[r2SCAN] LaEu3Si4 (space group Pmm2, #25): formation energy = -0.72 eV/atom